Calculated properties

Crystal, Symmetry, System, Method, Remark, Result
NbRhPtZn, "I-4m2, no. 119", -, r²SCAN, -, nearest neighbours (Nb–Pt) 2.74 Å; nearest neighbours (Nb–Rh) 2.74 Å; nearest neighbours (Rh–Zn) 2.74 Å
Li3ErBi2, P-3m1, -, PET-OMat-S (machine-learned potential), -, lowest optical phonon at the zone centre (negative if imaginary) 64.77 cm⁻¹
SrNi2In2(001), "C2/m, no. 12", 9.6-Å-thick slab, r²SCAN-L, doubtful: it includes the strain energy of another functional's geometry, surface energy 0.96 J/m²
Sr3In2O5F2, "I4/mmm, no. 139", -, r²SCAN, -, mean Bader charge (Sr) 1.64 e; mean Bader charge (In) 1.96 e; mean Bader charge (O) -1.42 e; mean Bader charge (F) -0.87 e
YAu3Al, P21/m, -, r²SCAN, -, colour CIELAB (L*) 83; colour CIELAB (a*) -1; colour CIELAB (b*) 8; colour CIELAB (C*) 8
Zr4CoAl, "I422, no. 97", -, r²SCAN, -, magnetic moment 0.06 μB per atom
Dy2Zn(SO4)2(TeO3)2, "P-1, no. 2", -, HSE, 4f levels left out, calculated least direct gap 5.96 eV; calculated band gap with spin-orbit coupling 5.79 eV; calculated least direct gap with spin-orbit coupling 5.91 eV
Ca2MnTaO6(010), "P21/m, no. 11", "terminated by 2 O, with MnTa beneath, from the bulk band edges", HSE, -, surface electron affinity 3.70 eV